Calculations on CaAs2O6 in C2/c with DFT-HSE06 yield a unit cell volume of 552.6 Å³ and a number of atoms in the cell of 36. Calculations on SnZnS2 in R3m with rev-vdW-DF2 yield a unit-cell volume (hexagonal axes) of 295.6 Å³, a number of atoms in the cell of 12 and a volume per atom of 24.63 Å³. With DFT-r2SCAN, we obtain for PdF2 (palladium(II) fluoride) in Pbca a unit cell volume of 167.3 Å³ and a number of atoms in the cell of 12. Calculations on Cs2LaBr5 in P21/m with r2SCAN+rVV10 yield a cell volume (Z = 2) of 662.4 Å³ and a volume per atom of 41.40 Å³. With PBE+D3(BJ), we obtain for Mo4S3Te5 in Pm a volume of the conventional unit cell of 261.5 Å³ and a number of formula units Z of 1. Calculations on ScB3N4 in P-4m2 with r2SCAN+D3(BJ) yield a unit cell volume (8 atoms) of 60.05 Å³. With MACE-MPA-0 (machine-learned potential), we obtain for Sc2Au3In2 in R-3m a unit cell volume (hexagonal axes, Z = 3) of 453.4 Å³. With DFT-HSE06, we obtain for Ba2AlPS2 in Pnma a unit cell volume (Z = 4) of 653.3 Å³ and a volume per atom of 27.22 Å³. Calculations on CuNiSn4 in R-3m with PET-OMat-S (machine-learned potential) yield a unit cell volume (hexagonal axes, 18 atoms) of 393.0 Å³. Calculations on TiNbWRu in Pmmm with DFT-PBEsol yield a conventional cell volume of 61.57 Å³ and a number of atoms in the cell of 4. With HSEsol, we obtain for Ti3In2Al in P4/mmm a cell volume V (6 atoms) of 104.4 Å³ and a volume per atom of 17.41 Å³. With DFT-r2SCAN, we obtain for Mn4Ni in I4/m a unit cell volume (Z = 2) of 137.6 Å³ and a volume per atom of 13.76 Å³. With DFT-r2SCAN, we obtain for Sr3Rh3Ga8 in Immm a conventional cell volume of 556.4 Å³ and a number of atoms in the cell of 28. Calculations on InP3 in R-3m with DFT-r2SCAN yield a unit cell volume (hexagonal axes, Z = 6) of 489.1 Å³ and a volume per atom of 20.38 Å³. Calculations on LiPtSn4 in I4/mcm with DFT-r2SCAN yield a unit cell volume of 527.5 Å³, a number of atoms in the cell of 24 and a volume per atom of 21.98 Å³. Calculations on PbCuO2 in Imma with DFT-HSE06 yield a conventional cell volume of 229.0 Å³ and a number of formula units Z of 4. With HISS, we obtain for TiMo7 in P4/mmm a unit cell volume of 122.4 Å³ and a number of atoms in the cell of 8. With rev-vdW-DF2, we obtain for PbCdSe2 in P4mm a unit-cell volume of 111.0 Å³ and a number of formula units Z of 1. With DFT-r2SCAN, we obtain for CuCdGe2As4 in I-4 a unit cell volume of 371.9 Å³, a number of atoms in the cell of 16 and a volume per atom of 23.24 Å³. With SOGGA, we obtain for BaScSb in P4/nmm a unit cell volume (Z = 2) of 188.7 Å³. With DFT-HSE06, we obtain for RbNaH2S2 in I4/m a conventional cell volume of 522.2 Å³ and a number of formula units Z of 4. With DFT-PBE, we obtain for YIn3N4 in Cmmm a unit cell volume (Z = 2) of 215.7 Å³ and a volume per atom of 13.48 Å³. Calculations on Y5Sb3 in P63/mcm with DFT-PBEsol yield a cell volume (16 atoms) of 425.5 Å³. With DFT-r2SCAN, we obtain for HfSiO4 (hafnium silicate) in Cmmm a unit cell volume (12 atoms) of 120.9 Å³.